Calculated properties

1. tin vanadium oxide Sn3V4O16 (space group C2/m), gap: HSE06, wavelength: 589, thickness: 500: r2SCAN with independent particles and HSE06's gap, at long wavelengths independent-particle refractive index in the long-wavelength limit 2.00, zero-frequency birefringence at the independent-particle level 0.077